Q: What does PBEsol give for L10 TiGa (space group P4/mmm)?
A: The phonon-limited basal-plane resistivity at 300 K is 12.76 micro-ohm cm, the phonon resistivity ρph parallel to c at T = 300 K is 28.41 micro-ohm cm, the electron-phonon interaction constant lambda is 0.351 and the mean free path of electrons at 300 K is 6.596 nm.

Task: estimate the AM05 result for the (110) surface of FeNi2 (space group I4/mmm) (8.9 Å film) (remark: doubtful).
Answer: spin polarisation in the vicinity of the Fermi level -69.27 %

Task: estimate the r²SCAN+rVV10 result for CsClO4·H2O (space group P21).
Answer: density 3.14 g/cm^3 and atomization energy per atom 3.21 eV/atom

Q: What does r²SCAN+rVV10, for the best-conducting or the mean polarisation give for hexagonal Zr3N2S (space group P63/mmc) (remark: above a zero of ε1 at 0.39 eV that is too damped to count)?
A: The first plasmon energy Ep (best-conducting or mean polarisation) is 15.71 eV.